cubic TiMnFeGa (space group F-43m)
functional: r2SCAN + spin-orbit coupling
spin-only magnetisation: 0.91 T

monoclinic HfZr2Pd4As4 (space group Pm)
functional: DFT (r2SCAN)
mean net atomic charge of Hf from Bader analysis: 1.73 e
mean net atomic charge of Zr from Bader analysis: 1.69 e
mean net atomic charge of Pd from Bader analysis: -0.46 e
mean net atomic charge of As from Bader analysis: -0.82 e

tetragonal Cu2CdSnTe4(001)/cubic BaO(100)
functional: r2SCAN+rVV10
separation work: 0.58 J m⁻²
smallest cross-interface atomic separation: 1.88 Å
interface dipole potential step ΔV: 1.45 eV

tetragonal La4Mg (space group I4/mmm)
functional: DFT (r2SCAN)
density: 5.38 g/cc
decomposition energy (negative if stable): -14 meV per atom
atomisation energy per atom: 3.55 eV/atom
density of states at the Fermi level: 0.90 per eV per atom